Task: estimate the r²SCAN result for ZnMoO4 (P21/c).
Answer: vibrational entropy (50 K) 13.2 J/(mol K), vibrational entropy (100 K) 40.8 J/(mol K), vibrational entropy (200 K) 93.0 J/(mol K), vibrational entropy (298 K) 134.4 J/(mol K), vibrational entropy (600 K) 222.0 J/(mol K) and vibrational entropy (1000 K) 294.0 J/(mol K)
In experiments on ZnMoO4 (P-1), the standard entropy is 133.72 J/(mol K).

Q: What does r²SCAN give for Ba3C4Co (#12)?
A: The energy above hull is 42 meV/atom, the cohesive energy is 5.23 eV/atom, the states at Fermi level is 0.34 per eV per atom, the unenhanced Sommerfeld coefficient is 6.48 mJ/(mol K²) and the density is 5.09 g/cm³.

Q: What does PBEsol+DMFT give for Ga3Ge2RhZr3 (#189)?
A: The electronic heat capacity coefficient γ is 19.431 mJ/(mol K²).

Q: What does r2SCAN+rVV10 give for a-Hf0.49Zr0.29Al0.22O1.89 (remark: a learned potential made the glass)?
A: The vibrational entropy at 300 K is 2.21 k_B per atom and the zero-point energy is 72.4 meV/atom.